| Formula | Symmetry | Functional | Remark | Result |
|---|---|---|---|---|
| HfMoC2 | No. 166 | DFT (PBEsol) | - | unit cell volume (hexagonal axes, 12 atoms) 133.1 Å³; volume per atom 11.09 Å³ |
| FeCoPd | No. 107 | EAM (force field) | doubtful: it relaxed to a cell whose proportions differ from the given one's by over 8% | volume of the conventional unit cell 75.71 Å³; number of atoms in the cell 6 |
| CrFe3 | No. 12 | MACE-MPA-0 (machine-learned potential) | - | unit-cell volume (Z = 2) 91.48 Å³; volume per atom 11.43 Å³ |
| bismuth sulfoiodide | No. 156 | rev-vdW-DF2 | - | unit cell volume (3 atoms) 98.13 Å³; volume per atom 32.71 Å³ |
| LaAuInGa2 | No. 5 | DFT (PBEsol) | - | cell volume V 215.9 Å³; number of atoms in the cell 10 |
| CuAg2Sn | Fm-3m | revTPSS | - | volume of the conventional unit cell (16 atoms) 270.9 Å³ |
| selenium tetrabromide | No. 217 | r2SCAN+D4 | - | volume of the conventional unit cell 1276 Å³; number of atoms in the cell 40 |
| BaSiBi2 | No. 4 | r2SCAN meta-GGA | - | unit-cell volume (80 atoms) 2750 Å³ |
| Sc2Zr3Zn2 | No. 160 | HSE06 hybrid DFT | - | unit cell volume (hexagonal axes) 438.4 Å³; number of atoms in the cell 21; volume per atom 20.87 Å³ |
| K3Sm2DyS6 | No. 12 | r2SCAN+rVV10 | - | unit-cell volume (24 atoms) 628.8 Å³; volume per atom 26.20 Å³ |
| BaMg2Ag4 | No. 139 | r2SCAN meta-GGA | - | volume of the unit cell (14 atoms) 313.9 Å³; volume per atom 22.42 Å³ |
| Ti5In | No. 38 | r2SCAN+D3(BJ) | - | unit cell volume 210.9 Å³; number of atoms in the cell 12 |
| MnCo3Al2Ga2 | No. 99 | DFT (PBEsol) | - | unit cell volume 186.5 Å³; number of formula units Z 2; volume per atom 11.65 Å³ |
| TeOBrCl3 | No. 1 | optB86b-vdW | - | cell volume 161.9 Å³; number of formula units Z 1 |
| Co2HfGe | No. 62 | r2SCAN meta-GGA | - | unit cell volume (16 atoms) 225.3 Å³; volume per atom 14.08 Å³ |
| TiNb3WOsB4 | Pm | r2SCAN meta-GGA | - | unit cell volume (10 atoms) 118.7 Å³ |
| Ti3PtSi4 | No. 6 | MACE-MPA-0 (machine-learned potential) | - | volume of the unit cell 117.0 Å³; number of formula units Z 1 |
| Na2LiOs2O6 | R-3 | DFT (PBE) | - | unit-cell volume (hexagonal axes) 371.1 Å³; number of atoms in the cell 33 |
| SrCaSnO4 | No. 26 | PBEsol+D3(BJ) | - | cell volume 189.2 Å³; number of atoms in the cell 14; volume per atom 13.51 Å³ |
| ZrCuGaAl | No. 47 | PET-MAD-S 1.6 (machine-learned potential) | - | unit cell volume 63.88 Å³; number of formula units Z 1 |
| ReSSe | No. 12 | r2SCAN+rVV10 | - | volume of the conventional unit cell (12 atoms) 221.8 Å³ |
| Cs2(SH)I | No. 11 | r2SCAN+rVV10 | - | cell volume V 342.4 Å³; number of atoms in the cell 10 |
| MgV2B6 | No. 191 | DFT (PBE) | - | volume of the conventional unit cell 74.16 Å³; number of formula units Z 1 |
| beta-diniobium carbide | - | r2SCAN meta-GGA | - | unit-cell volume 126.3 Å³; number of formula units Z 3 |
| ZrTi2S2Se4 | No. 156 | DFT-LDA | - | unit-cell volume 184.3 Å³; number of formula units Z 1; volume per atom 20.48 Å³ |
| Mg2CdZnSe4 | No. 160 | DFT (PBEsol) | - | volume of the unit cell (hexagonal axes) 615.8 Å³; number of atoms in the cell 24; volume per atom 25.66 Å³ |
| Y2ZrCu3 | No. 164 | DFT (PBEsol) | - | unit cell volume (Z = 1) 113.4 Å³; volume per atom 18.89 Å³ |
| Ta2BSe2 | No. 166 | r2SCAN+rVV10 | - | unit cell volume (hexagonal axes, 15 atoms) 260.9 Å³; volume per atom 17.39 Å³ |
| Hf3Si5 | Cmcm | r2SCAN meta-GGA | - | conventional cell volume 512.6 Å³; number of atoms in the cell 32 |
| ScGa2AlO6 | R3 | SevenNet-0 (machine-learned potential) | - | unit-cell volume (hexagonal axes) 304.4 Å³; number of atoms in the cell 30 |
| SrBaSb | No. 139 | r2SCAN meta-GGA | - | volume of the conventional unit cell (12 atoms) 477.2 Å³ |
| Pb3CdTe4 | No. 74 | r2SCAN meta-GGA | - | conventional cell volume 1067 Å³; number of formula units Z 4; volume per atom 33.35 Å³ |